DFT results

| Crystal | Space group | Case | Theory | Remark | Result |
|---|---|---|---|---|---|
| chalcopyrite zinc tin phosphide | - | P-on-Zn antisite defect | r2SCAN with HSE06 band edges | - | E_ZPL (hole capture, initial charge 0) 1.00 eV; structural relaxation energy after a defect of charge 0 captures a hole 0.24 eV; avg. phonon energy (h⁺ capture at q = 0) 24 meV; classical hole capture barrier (q = 0) 0.59 eV; luminescence peak if a centre of charge 0 captures a hole radiatively 0.76 eV; FWHM at 300 K of the luminescence from hole capture by a centre of charge 0 0.27 eV |
| Sr₆SeS₅ | C2/m | interstitial S | r2SCAN+rVV10 with HSE06 band edges | - | number of unpaired electrons in the +1 charge state 1; number of unpaired electrons in the 0 charge state 0.00; number of unpaired electrons in the -2 charge state 0.00 |
| Ag₂CuGeS₄ | Pmn2₁ | - | r2SCAN | - | mean Bader charge on silver atoms 0.47 e; mean Bader charge on copper atoms 0.63 e; mean Bader charge on germanium atoms 1.38 e; mean Bader charge on sulfur atoms -0.74 e |
| FeIr₄In₃ | P4/mmm | on the lattice of FeIr4Al3 | MACE-MPA-0 (machine-learned potential) | - | stiffness matrix element C44 226.0 GPa; isotropic Poisson ratio (VRH) 0.398; polycrystalline longitudinal elastic wave velocity vl 5.736 km s⁻¹; transverse elastic wave velocity in the polycrystal 2.358 km s⁻¹; Debye characteristic temperature from elastic data 331.7 K |
| copper(I) tetrachloroaluminate | Pna2₁ | at 300 K | r2SCAN+rVV10 | - | wavenumber below which vibrational modes carry 50% of the heat current 25 1/cm; wavenumber below which vibrational modes carry 90% of the heat current 47 1/cm |
| Y₃MgN | Pm3̄m | - | r2SCAN | - | G-modulus 53.6 GPa; Young's modulus E 130 GPa; Poisson's ratio 0.21; density ρ 4.36 g/cm^3; K 75.6 GPa; universal elastic anisotropy index 0.08 |
| LiCe(CN₂)₂ | P2₁/m | - | HSE06 | - | computed lowest direct bandgap 3.76 eV |
| Ba₂Au₄Ge₃As | P4̄m2 | - | r2SCAN | - | electric field gradient Vzz at Ba -1.22 ×10²¹ V/m²; η of the EFG at Ba 0.73; magnitude of CQ(Ba) 6.97 MHz; Ba NQR frequency ν_NQR (highest line) 3.78 MHz; electric field gradient Vzz at As -10.3 ×10²¹ V/m²; η of the EFG at As 0.00 |
| Ca₅Ga₂As₆ | Pbam | - | HSE06 | - | valence band complexity factor Nv*K* from HSE06 5.7; smallest principal hole effective mass (HSE06) 0.19 m0; maximum effective mass of holes over all directions with the HSE06 hybrid functional 7.69 m0; minimum vertical separation between the two highest valence bands near the VBM (HSE06) 0.00 eV; assured hole complexity factor calculated with the HSE06 hybrid functional 5.7; assured hole DOS mass mdh calculated with the HSE06 hybrid functional 1.57 m0 |
| BaCuAs | P6₃/mmc | conduction-band electrons | r2SCAN + SOC | The undoped crystal's own electrons and holes change the coefficient by 10 μV/K or more up to 10²⁰ per cm³ at 300 K, up to 10²⁰ at 600 K and up to 10²¹ at 900 K, and the second set's often at heavier doping and lower temperature too. Those values, of which some even have their sign reversed, hang on the overlap, and on giving electrons and holes the same relaxation time. r2SCAN can close a real gap. HSE06 gives these bands a gap of 0.10 eV | absolute Seebeck coefficient S(T = 600 K) at doping level N = 1e+19 cm⁻³ 1 uV/K; absolute Seebeck coefficient S(T = 600 K) at doping level N = 1e+20 cm⁻³ -22 uV/K; absolute Seebeck coefficient S(T = 600 K) at doping level N = 1e+21 cm⁻³ -59 uV/K |
| Sr₂ErGaS₅ | Cmc2₁ | - | r2SCAN | - | electron DOS effective mass 0.49 m0; effective density of states in the conduction band at 300 K 8.7e+18 cm⁻³; E_CB2 − E_CB1 0.25 eV; mh 1.2 m0; m*_DOS,h 1.5 m0; effective DOS Nv (T = 300 K) 4.6e+19 cm⁻³ |
| Sc₅As₄Se | I4/m | - | r2SCAN | - | single-crystal elastic constant C11 193 GPa; single-crystal elastic constant C12 46.2 GPa; single-crystal elastic constant C13 34.0 GPa; single-crystal elastic constant C33 210 GPa; single-crystal elastic constant C44 51.1 GPa; single-crystal elastic constant C66 63.6 GPa |